DFT results

Ti4CN2 (Cmcm); DFT-r2SCAN; magnetic moment: 0.00 μB/formula unit
SrPdFeAs2 (F222); DFT-HSE06; magnetic moment: 0.00 μB/formula unit
K2CrH5 (P4/mmm); DFT-PBEsol (remark: not the ground state); magnetic moment: 3.00 μB/formula unit
PbHfCl6 (C2); r2SCAN+rVV10; magnetic moment: 0.00 μB/formula unit